Within vdW-DF, ZrTiN (No. 65) is found to have a volume of the conventional unit cell of 176.8 Å³, a number of atoms in the cell of 12 and a volume per atom of 14.73 Å³.
SrZrSe3 (Pnma) was studied in PBEsol, where its cell volume V (Z = 4) equals 498.6 Å³.
Within r2SCAN, Ba<sub>3</sub>Mg<sub>7</sub>Sn<sub>4</sub> (No. 12) is found to have a unit cell volume (28 atoms) of 821.5 Å³.
Mn5SiC (Cmcm) was studied in r2SCAN, where its unit cell volume (56 atoms) equals 625.5 Å³.
HfIr (P4/mmm) was studied in MACE-MPA-0 (machine-learned potential), where its unit cell volume equals 34.87 Å³, its number of formula units Z equals 1 and its volume per atom equals 17.44 Å³.
Hf<sub>8</sub>Ge<sub>15</sub>RuO<sub>48</sub> (No. 1) was studied in r2SCAN, where its conventional cell volume (72 atoms) equals 1006 Å³.
Within r2SCAN+rVV10, Sb<sub>4</sub>Te<sub>3</sub> (No. 166) is found to have a cell volume V (hexagonal axes) of 676.0 Å³ and a number of atoms in the cell of 21.
Within r2SCAN, NiAgAs (No. 216) is found to have a volume of the unit cell of 195.9 Å³ and a number of formula units Z of 4.
Within SevenNet-0 (machine-learned potential), Sc<sub>5</sub>BSn<sub>3</sub> (No. 193) is found to have a conventional cell volume (Z = 2) of 383.1 Å³.
SnSi<sub>6</sub>C<sub>2</sub>Ge<sub>5</sub> (No. 160) was studied in LDA, where its conventional cell volume (hexagonal axes) equals 763.5 Å³, its number of formula units Z equals 3 and its volume per atom equals 18.18 Å³.
YbRuIrGe<sub>2</sub> (No. 119) was studied in r2SCAN, where its unit cell volume equals 176.4 Å³, its number of formula units Z equals 2 and its volume per atom equals 17.64 Å³.
Within HSE06, NaZnP (P63/mmc) is found to have a unit cell volume (Z = 2) of 121.7 Å³ and a volume per atom of 20.28 Å³.